DFT results

Compound	Symmetry	Case	Functional	Remark	Result	measured
LuGdRb2O4	#10	-	PBEsol, at the ground state's structure	-	estimated depth of Ce³⁺'s 5d level below the conduction band 0.13 eV	-
Al4Cu3NiY2	#115	-	DFT (r2SCAN)	metallic, and in good metals electrons carry most of the heat	bulk over shear modulus 2.58; longitudinal sound speed 5.47 km/s; transverse sound speed 2.77 km/s; mean sound speed 3.10 km/s; Debye temperature 360 K; minimum lattice thermal conductivity 0.93 W/(m K)	-
Nb6VRu5	Cmmm	-	DFT (r2SCAN)	-	nearest neighbours (Nb–V) 2.67 Å; nearest neighbours (Nb–Ru) 2.70 Å	-
Mo2ZnMgAs4	#164	-	AM05	-	density of states within about 0.2 eV of the Fermi level 0.280 states/eV per atom	-
Ga2AuPt9	#123	-	DFT (r2SCAN)	-	absorption of a small sphere in water (400 to 700 nm) 14 μm²/μm³; absorption of a small sphere in water (700 to 1350 nm) 4.3 μm²/μm³	-
Rh5Mn2SiB2	#127	-	DFT (r2SCAN)	-	field gradient Vzz (B) 0.12 ×10²¹ V/m²; field gradient's asymmetry (B) 0.99; quadrupole coupling size (B) 0.119 MHz; highest NQR line (B) 0.069 MHz	-
TiBaLi2S4	#121	-	DFT (r2SCAN)	-	electron density of states mass 4.1 m_e; effective density of conduction states at 300 K 2e+20 per cm³; distance to the next conduction band 0.00 eV; hole mass 1.1 m_e; hole density of states mass 1.0 m_e; effective density of valence states at 300 K 2.5e+19 per cm³	-
Al2La2GeS8	#36	for T = 600 K	DFT (r2SCAN)	-	lattice thermal conductivity (a) 1.3 W/(m K); lattice thermal conductivity (b) 1.2 W/(m K); lattice thermal conductivity (c) 0.76 W/(m K)	-
lithium nitrate (LiNO3)	#212	-	G0W0@r²SCAN	-	least direct gap by G0W0 from r2SCAN 9.31 eV; excess of the least direct gap over the band gap by G0W0 from r2SCAN 0.03 eV	-
rock-salt lanthanum bismuthide (100) on orthorhombic perovskite sodium magnesium fluoride (101)	-	-	r²SCAN+rVV10 with HSE06 band edges	this method failed a lab check: a barrier's change between two metals on one substrate	electron barrier 2.75 eV; hole barrier 6.86 eV	-
ScSb3Se4TeS	Pm	at 3 GPa	r²SCAN+D3(BJ)	-	volume 25.3 Å³ per atom	-
PbSiC	#44	-	DFT-PBEsol	-	energy of formation 0.96 eV per atom	-
amorphous GeSbTeSe (atomic ratio Ge:Sb:Te:Se = 36:12:25:27)	-	-	r²SCAN+D3	a learned potential made the glass	formation energy -0.047 eV/atom	-
Ta2FeCoNi4	Cmmm	-	AM05	doubtful: it includes the strain energy of another functional's geometry	energy of mixing from TaCoNi2 and TaFeNi2 in the I4/mmm structure 5.977 meV/atom	-
Cmcm CaPtO3(001) on P-3m1 HfSe2(0001), fit 2	-	-	r²SCAN+rVV10	-	shortest distance across 2.86 Å	-
amorphous HfO2	-	point defect Br_{O}, average over sites	hybrid DFT (HSE06)	this method missed its lab check; a learned potential made the glass; only 1 of 6 sites gave a value	vertical level above valence band (charge 0 to +1) 3.69 eV; vertical level below conduction band (charge 0 to +1) 1.92 eV; vertical level above valence band (charge 0 to -1) 5.75 eV; vertical level below conduction band (charge 0 to -1) -0.14 eV	-
Ni16Hf6Si7	#225	-	DFT (r2SCAN)	metallic, and in good metals electrons carry most of the heat	bulk over shear modulus 1.84; longitudinal sound speed 6.05 km/s; transverse sound speed 3.40 km/s; mean sound speed 3.78 km/s; Debye temperature 485 K; minimum lattice thermal conductivity 1.3 W/(m K)	-
Au5Pd5Mn2	#12	-	r²SCAN+rVV10	-	largest atomic moment 4.24 μB; magnetisation 0.58 T; size of the spin polarisation at Fermi level 4 %; lead of parallel spins over the best other order 7 meV per magnetic atom	-
gray arsenic	#166	-3% strain along the [11-20] axis, no transverse cell relaxation	rVV10	-	theoretical band gap 0.00 eV	unstrained As (grey amorphous): band gap = 1.2 eV (300 K)
iron trialuminide (FeAl3)	#136	-	r²SCAN shifted to the HSE06 gap	-	theoretical onset above band gap 0.81 eV; onset of direct absorption at 10 per μm 1.53 eV; direct absorption at 589 nm 25 per μm; efficiency of an ideal solar cell 0.5 μm thick by direct absorption 10.3 %	-
AsTe2	#12	shear strain of +3% between the [001] and [010] directions	PET-OMat-S (machine-learned potential)	-	lowest optical phonon at the zone centre (negative if imaginary) -35.95 cm⁻¹	-
Cd4ZnS4Te	#82	-	DFT-PBEsol	-	elastic constant C13 51.35 GPa; elastic constant C33 73.91 GPa; elastic constant C44 27.00 GPa; Poisson's ratio (Hill average) 0.354; longitudinal speed of sound in a polycrystal 4.057 km/s; transverse speed of sound in a polycrystal 1.926 km/s	-
dihafnium silicide (Hf2Si)	#140	point defect Sc_{Hf}, 1/16 substitution	DFT (r2SCAN)	-	lattice constant a 6.570 Å; lattice constant c 5.171 Å; mean distance from the doped site to its 15 nearest neighbours 3.180 Å; change in volume per atom 0.395 %	-
Al13Ba7	#164	point defect Sr_{Ba} (site 2 of 4), 1/14 substitution	hybrid DFT (HSE06)	-	substitution energy -0.01 eV	-
rhombohedral Al4C3	R-3m	+3.38% shear strain between [0001] and [11-20]	SOGGA	-	hole mass (harmonic mean over directions) 0.717 m_e; energy relative to the unstrained cell 4.220 meV/atom; shear stress 3.489 GPa	-
PbF2	Fm-3m	-	DFT-PBEsol	-	longitudinal speed of sound 3.70 km/s; transverse speed of sound 1.74 km/s; Debye temperature 226 K	longitudinal speed of sound = 3.407 km/s (fluorite, 298 K, Hill average of single-crystal elastic constants, resonance), transverse speed of sound = 1.717 km/s (fluorite, single crystal, 300 K, Hill average of single-crystal constants, ultrasonic pulse), Debye temperature = 230 K (fluorite, low-temperature limit)
NiFe3	#10	-	DFT (r2SCAN)	-	permittivity at 633 nm (ε1) -5.6; permittivity at 633 nm (ε2) 19	-
PbBAsS4	#4	-	r²SCAN shifted to the HSE06 gap+SOC	-	theoretical onset above band gap 0.01 eV; onset of direct absorption at 10 per μm 2.86 eV; direct absorption at 589 nm 0.00 per μm; efficiency of an ideal solar cell 0.5 μm thick by direct absorption 12.2 %	-
BaSrCuGe3	Fmmm	-	DFT (r2SCAN)	-	unscreened plasma energy of free electrons 1.66 eV; least unscreened plasma energy over polarisations 1.27 eV; lowest plasmon 11.86 eV; sunlight absorbed by an opaque piece 57 %; daylight through a 10 nm film 30 %; width of hyperbolic range 0.00 eV	-
ZnCdTeSe	#24	-	r²SCAN+rVV10	-	hole mass (along a) 0.54 m_e; hole mass (along b) 0.58 m_e; hole mass (along c) 0.66 m_e	-
Zn4IrHf5	#123	-	DFT (r2SCAN)	-	colour CIELAB (L*) 80; colour CIELAB (a*) -1; colour CIELAB (b*) 4; colour CIELAB (C*) 4	-
Zn6Cu3Pt	#11	-	DFT (r2SCAN)	-	states at Fermi level with spin-orbit coupling 0.25 per eV per atom; cohesive energy with spin-orbit coupling 2.75 eV/atom	-